Simulation summary

Within r2SCAN, NbVPt4 (Pmmm) is found to have a 4d orbital population per Nb atom (occupied states) of 4.1, an occupied Nb 4d band center relative to the Fermi level of -3.05 eV, a 3d orbital population per V atom (occupied states) of 3.8, an occupied V 3d band center relative to the Fermi level of -1.91 eV, a 5d orbital population per Pt atom (occupied states) of 8.9 and an occupied Pt 5d band center relative to the Fermi level of -3.75 eV. Within r2SCAN, Na₂CN₂ (No. 12) is found to have a 2p orbital population per C atom (occupied states) of 2.0, an occupied C 2p band centre relative to the VBM of -4.66 eV, a 2p orbital population per N atom (occupied states) of 4.1 and an occupied N 2p band centre relative to the VBM of -2.78 eV. Ca₄Pd₂Au₃ (No. 164) was studied in r2SCAN, where its 4d orbital population per Pd atom (occupied states) equals 9.7, its occupied Pd 4d band center relative to the Fermi level equals -2.71 eV, its 5d orbital population per Au atom (occupied states) equals 9.8 and its occupied Au 5d band center relative to the Fermi level equals -4.63 eV. Ni₈GeAs₂ (No. 12) was studied in r2SCAN, where its 4s orbital population per As atom (occupied states) equals 1.6, its occupied As 4s band center relative to the Fermi level equals -12.86 eV, its 4p orbital population per As atom (occupied states) equals 3.8 and its occupied As 4p band center relative to the Fermi level equals -5.54 eV. C₃₀H₃₄O₈ (No. 2) was studied in r2SCAN+rVV10, where its 2p orbital population per C atom (occupied states) equals 2.7, its occupied C 2p band centre relative to the VBM equals -6.10 eV, its 1s orbital population per H atom (occupied states) equals 0.6, its occupied H 1s band centre relative to the VBM equals -6.41 eV, its 2p orbital population per O atom (occupied states) equals 4.1 and its occupied O 2p band centre relative to the VBM equals -5.64 eV. Within r2SCAN, La₄NiGa₁₂ (No. 229) is found to have a 5d orbital population per La atom (occupied states) of 2.5, an occupied La 5d band center relative to the Fermi level of -2.51 eV, a 4f orbital population per La atom (occupied states) of 0.2, an occupied La 4f band center relative to the Fermi level of -1.48 eV, a 3d orbital population per Ni atom (occupied states) of 8.8 and an occupied Ni 3d band center relative to the Fermi level of -1.83 eV. Within r2SCAN, Pd8Al2Ge (Immm) is found to have a 4p orbital population per Ge atom (occupied states) of 2.6 and an occupied Ge 4p band center relative to the Fermi level of -4.42 eV. Within r2SCAN, CrNb4S8 (P63/mmc) is found to have a 3d orbital population per Cr atom (occupied states) of 4.8, an occupied Cr 3d band center relative to the Fermi level of -2.99 eV, a 4d orbital population per Nb atom (occupied states) of 4.1, a 3p orbital population per S atom (occupied states) of 4.4 and an occupied S 3p band center relative to the Fermi level of -3.84 eV. Within r2SCAN, La₂Pt₆SnB (No. 166) is found to have a 5d orbital population per La atom (occupied states) of 2.0, an occupied La 5d band center relative to the Fermi level of -3.35 eV, a 4f orbital population per La atom (occupied states) of 0.2, an occupied La 4f band center relative to the Fermi level of -2.79 eV, a 5d orbital population per Pt atom (occupied states) of 8.9 and an occupied Pt 5d band center relative to the Fermi level of -3.69 eV. Within r2SCAN+rVV10, Ba₈Sb₃PI₄ (No. 166) is found to have a 3p orbital population per P atom (occupied states) of 5.0, an occupied P 3p band centre relative to the VBM of -0.61 eV, a 5p orbital population per I atom (occupied states) of 5.7 and an occupied I 5p band centre relative to the VBM of -3.76 eV. Within r2SCAN+U, CaAcPuO₆ (No. 163) is found to have a 5f orbital population per Pu atom (occupied states) of 4.7, an occupied Pu 5f band centre relative to the VBM of -1.82 eV, a 2p orbital population per O atom (occupied states) of 4.6 and an occupied O 2p band centre relative to the VBM of -1.87 eV. Sc4C2BiAs (P-6m2) was studied in r2SCAN, where its 3d orbital population per Sc atom (occupied states) equals 1.7, its 2p orbital population per C atom (occupied states) equals 3.5, its occupied C 2p band center relative to the Fermi level equals -2.10 eV, its 6s orbital population per Bi atom (occupied states) equals 1.8, its occupied Bi 6s band center relative to the Fermi level equals -11.31 eV and its 6p orbital population per Bi atom (occupied states) equals 3.6. Within r2SCAN, orthorhombic Zr₇Ni₁₀ (No. 64) is found to have a 4d orbital population per Zr atom (occupied states) of 3.2, an occupied Zr 4d band center relative to the Fermi level of -2.41 eV, a 3d orbital population per Ni atom (occupied states) of 8.8 and an occupied Ni 3d band center relative to the Fermi level of -2.06 eV. Within r2SCAN, Sr₂Au₁₅In₂ (No. 166) is found to have a 5d orbital population per Au atom (occupied states) of 9.8, an occupied Au 5d band center relative to the Fermi level of -4.50 eV, a 5s orbital population per In atom (occupied states) of 1.5, an occupied In 5s band center relative to the Fermi level of -5.29 eV, a 5p orbital population per In atom (occupied states) of 2.3 and an occupied In 5p band center relative to the Fermi level of -3.77 eV. Ac₄N₂S₃ (No. 58) was studied in r2SCAN+rVV10, where its 6d orbital population per Ac atom (occupied states) equals 1.6, its occupied Ac 6d band centre relative to the VBM equals -2.41 eV, its 5f orbital population per Ac atom (occupied states) equals 0.4, its occupied Ac 5f band centre relative to the VBM equals -2.18 eV, its 2p orbital population per N atom (occupied states) equals 3.8 and its occupied N 2p band centre relative to the VBM equals -0.92 eV. Within r2SCAN, Mg₃Pd₂Ga (No. 227) is found to have a 4d orbital population per Pd atom (occupied states) of 9.5, an occupied Pd 4d band center relative to the Fermi level of -3.38 eV, a 4s orbital population per Ga atom (occupied states) of 1.4, an occupied Ga 4s band center relative to the Fermi level of -6.50 eV, a 4p orbital population per Ga atom (occupied states) of 2.7 and an occupied Ga 4p band center relative to the Fermi level of -3.38 eV.